When scheelite-type CaMoO4 in I41/a (at 600 K) is calculated with r2SCAN, the lattice thermal conductivity κL is 2.0 W m⁻¹ K⁻¹, the isotopically pure κph is 2.1 W m⁻¹ K⁻¹, the lattice thermal conductivity including grain-boundary scattering (100 nm grains) is 1.9 W m⁻¹ K⁻¹, the lattice component of thermal diffusivity is 0.70 mm²/s, the isochoric volumetric heat capacity is 2.92 MJ/(m³ K) and the heat-capacity-weighted anharmonic phonon linewidth as a percentage of frequency is 5.0. When triclinic BaCr2(P2O7)2 in P-1, triclinic (at 600 kelvin) is calculated with r2SCAN+U, the a-axis lattice thermal conductivity is 2.5 W m⁻¹ K⁻¹, the κ_lat (b axis) is 2.4 W m⁻¹ K⁻¹ and the lattice thermal conductivity along [001] is 2.5 W m⁻¹ K⁻¹. When Mg2Cr3TiS8 in R-3m (at 600 K) is calculated with r2SCAN, the lattice thermal conductivity κL is 6.1 W m⁻¹ K⁻¹, the isotopically pure κph is 6.1 W m⁻¹ K⁻¹, the lattice thermal conductivity including grain-boundary scattering (100 nm grains) is 3.8 W m⁻¹ K⁻¹, the lattice component of thermal diffusivity is 2.9 mm²/s, the isochoric volumetric heat capacity is 2.09 MJ/(m³ K) and the heat-capacity-weighted anharmonic phonon linewidth as a percentage of frequency is 1.7. We ran r2SCAN+rVV10 on triclinic ZnAl2Te2Se2 in P1, triclinic (at 600 kelvin) and found that its a-axis lattice thermal conductivity is 3.2 W m⁻¹ K⁻¹, its κ_lat (b axis) is 3.4 W m⁻¹ K⁻¹ and its lattice thermal conductivity along [001] is 3.9 W m⁻¹ K⁻¹. We ran r2SCAN on trigonal Na2GeTeO6 in P-31c, trigonal (at 300 kelvin) and found that its lattice thermal conductivity κL is 8.1 W m⁻¹ K⁻¹, its isotopically pure κph is 8.2 W m⁻¹ K⁻¹, its lattice thermal conductivity including grain-boundary scattering (100 nm grains) is 5.5 W m⁻¹ K⁻¹, its lattice component of thermal diffusivity is 3.1 mm²/s, its isochoric volumetric heat capacity is 2.57 MJ/(m³ K) and its heat-capacity-weighted anharmonic phonon linewidth as a percentage of frequency is 1.4. We ran r2SCAN on orthorhombic HgB4O7 in Pmn21, orthorhombic (at 600 kelvin) and found that its lattice thermal conductivity κL is 4.5 W m⁻¹ K⁻¹, its isotopically pure κph is 4.6 W m⁻¹ K⁻¹, its lattice thermal conductivity including grain-boundary scattering (100 nm grains) is 4.2 W m⁻¹ K⁻¹, its lattice component of thermal diffusivity is 1.1 mm²/s, its isochoric volumetric heat capacity is 4.06 MJ/(m³ K) and its heat-capacity-weighted anharmonic phonon linewidth as a percentage of frequency is 2.6. When rhombohedral potassium dysprosium sulfide (KDyS2) in R-3m, rhombohedral (at 600 kelvin) is calculated with r2SCAN+rVV10, the lattice thermal conductivity κL is 2.4 W m⁻¹ K⁻¹, the isotopically pure κph is 2.5 W m⁻¹ K⁻¹, the lattice thermal conductivity including grain-boundary scattering (100 nm grains) is 1.9 W m⁻¹ K⁻¹, the lattice component of thermal diffusivity is 1.5 mm²/s, the isochoric volumetric heat capacity is 1.61 MJ/(m³ K) and the heat-capacity-weighted anharmonic phonon linewidth as a percentage of frequency is 3.4. When SrLaCuS3 in Pnma (at 300 K) is calculated with r2SCAN, the a-axis lattice thermal conductivity is 2.1 W m⁻¹ K⁻¹, the κ_lat (b axis) is 2.8 W m⁻¹ K⁻¹ and the lattice thermal conductivity along [001] is 2.0 W m⁻¹ K⁻¹. We ran r2SCAN+rVV10 on stannite Cu2CdSnTe4 (at 300 kelvin) and found that its lattice thermal conductivity κL is 4.9 W m⁻¹ K⁻¹, its isotopically pure κph is 5.0 W m⁻¹ K⁻¹, its lattice thermal conductivity including grain-boundary scattering (100 nm grains) is 2.5 W m⁻¹ K⁻¹, its lattice component of thermal diffusivity is 3.7 mm²/s, its isochoric volumetric heat capacity is 1.35 MJ/(m³ K) and its heat-capacity-weighted anharmonic phonon linewidth as a percentage of frequency is 1.9. We ran r2SCAN on Y2Si3O3N4 in P-421m (at 600 K) and found that its a-axis lattice thermal conductivity is 2.9 W m⁻¹ K⁻¹, its κ_lat (b axis) is 2.9 W m⁻¹ K⁻¹ and its lattice thermal conductivity along [001] is 2.0 W m⁻¹ K⁻¹. When tetragonal Be2SnSiP4 in I-4, tetragonal (at 600 kelvin) is calculated with r2SCAN, the a-axis lattice thermal conductivity is 20 W m⁻¹ K⁻¹, the κ_lat (b axis) is 20 W m⁻¹ K⁻¹ and the lattice thermal conductivity along [001] is 16 W m⁻¹ K⁻¹. We ran r2SCAN on triclinic BaLaZnNbO6 in P1, triclinic (at 300 kelvin) and found that its a-axis lattice thermal conductivity is 2.1 W m⁻¹ K⁻¹, its κ_lat (b axis) is 1.9 W m⁻¹ K⁻¹ and its lattice thermal conductivity along [001] is 2.0 W m⁻¹ K⁻¹. When double perovskite Sr2GdSbO6 (at 600 kelvin) is calculated with r2SCAN, the a-axis lattice thermal conductivity is 1.8 W m⁻¹ K⁻¹, the κ_lat (b axis) is 1.8 W m⁻¹ K⁻¹ and the lattice thermal conductivity along [001] is 1.7 W m⁻¹ K⁻¹. When tetragonal CeNF in P4/nmm, tetragonal (at 300 kelvin) is calculated with r2SCAN, the lattice thermal conductivity κL is 8.3 W m⁻¹ K⁻¹, the isotopically pure κph is 8.3 W m⁻¹ K⁻¹, the lattice thermal conductivity including grain-boundary scattering (100 nm grains) is 6.6 W m⁻¹ K⁻¹, the lattice component of thermal diffusivity is 3.5 mm²/s, the isochoric volumetric heat capacity is 2.39 MJ/(m³ K) and the heat-capacity-weighted anharmonic phonon linewidth as a percentage of frequency is 2.3. When tetragonal strontium manganese hafnium oxide (Sr2MnHfO6) in I4/m, tetragonal (at 600 kelvin) is calculated with r2SCAN+U, the a-axis lattice thermal conductivity is 2.2 W m⁻¹ K⁻¹, the κ_lat (b axis) is 2.2 W m⁻¹ K⁻¹ and the lattice thermal conductivity along [001] is 2.5 W m⁻¹ K⁻¹. We ran r2SCAN on orthorhombic LiB(OH)4 in Pbca, orthorhombic (at 300 kelvin) and found that its a-axis lattice thermal conductivity is 3.1 W m⁻¹ K⁻¹, its κ_lat (b axis) is 2.6 W m⁻¹ K⁻¹ and its lattice thermal conductivity along [001] is 3.0 W m⁻¹ K⁻¹. We ran r2SCAN on orthorhombic copper chromium hafnium sulfide (CuCrHfS4) in Imma, orthorhombic (at 300 kelvin) and found that its a-axis lattice thermal conductivity is 7.5 W m⁻¹ K⁻¹, its κ_lat (b axis) is 7.6 W m⁻¹ K⁻¹ and its lattice thermal conductivity along [001] is 5.8 W m⁻¹ K⁻¹. We ran r2SCAN+U on HoMnO3 in Pnma (at 600 K) and found that its lattice thermal conductivity κL is 2.9 W m⁻¹ K⁻¹, its isotopically pure κph is 2.9 W m⁻¹ K⁻¹, its lattice thermal conductivity including grain-boundary scattering (100 nm grains) is 2.5 W m⁻¹ K⁻¹, its lattice component of thermal diffusivity is 0.83 mm²/s, its isochoric volumetric heat capacity is 3.46 MJ/(m³ K) and its heat-capacity-weighted anharmonic phonon linewidth as a percentage of frequency is 4.3. When monoclinic La4N2S3 in C2/m, monoclinic (at 600 kelvin) is calculated with r2SCAN+rVV10, the a-axis lattice thermal conductivity is 2.3 W m⁻¹ K⁻¹, the κ_lat (b axis) is 4.2 W m⁻¹ K⁻¹ and the lattice thermal conductivity along [001] is 2.9 W m⁻¹ K⁻¹. We ran r2SCAN+U on alpha-FeSO4 in Cmcm, orthorhombic (at 600 kelvin) and found that its a-axis lattice thermal conductivity is 3.4 W m⁻¹ K⁻¹, its κ_lat (b axis) is 2.6 W m⁻¹ K⁻¹ and its lattice thermal conductivity along [001] is 2.6 W m⁻¹ K⁻¹. When tetragonal ZnSiN2 in I-42d, tetragonal (at 300 kelvin) is calculated with r2SCAN, the a-axis lattice thermal conductivity is 52 W m⁻¹ K⁻¹, the κ_lat (b axis) is 52 W m⁻¹ K⁻¹ and the lattice thermal conductivity along [001] is 58 W m⁻¹ K⁻¹. When hexagonal zirconium sulfide (ZrS2) in P63mc, hexagonal (at 300 kelvin) is calculated with r2SCAN+rVV10, the lattice thermal conductivity κL is 11 W m⁻¹ K⁻¹, the isotopically pure κph is 11 W m⁻¹ K⁻¹, the lattice thermal conductivity including grain-boundary scattering (100 nm grains) is 5.9 W m⁻¹ K⁻¹, the lattice component of thermal diffusivity is 6.6 mm²/s, the isochoric volumetric heat capacity is 1.62 MJ/(m³ K) and the heat-capacity-weighted anharmonic phonon linewidth as a percentage of frequency is 4.7. As measured, ZrS2 (P-3m1) has a thermal conductivity of 2.22 W/(m K). When CuGeS3 in P21/m (at 300 K) is calculated with r2SCAN+rVV10 (remark: metallic, and in good metals electrons carry most of the heat; the lattice part leaves out scattering by electrons, so may be too high), the lattice thermal conductivity κL is 6.1 W m⁻¹ K⁻¹, the isotopically pure κph is 6.2 W m⁻¹ K⁻¹, the lattice thermal conductivity including grain-boundary scattering (100 nm grains) is 4.4 W m⁻¹ K⁻¹, the lattice component of thermal diffusivity is 3.4 mm²/s, the isochoric volumetric heat capacity is 1.81 MJ/(m³ K) and the heat-capacity-weighted anharmonic phonon linewidth as a percentage of frequency is 1.7. We ran r2SCAN on NaSi in C2/c (at 300 K) and found that its lattice thermal conductivity κL is 0.72 W m⁻¹ K⁻¹, its isotopically pure κph is 0.72 W m⁻¹ K⁻¹, its lattice thermal conductivity including grain-boundary scattering (100 nm grains) is 0.68 W m⁻¹ K⁻¹, its lattice component of thermal diffusivity is 0.45 mm²/s, its isochoric volumetric heat capacity is 1.60 MJ/(m³ K) and its heat-capacity-weighted anharmonic phonon linewidth as a percentage of frequency is 8.0.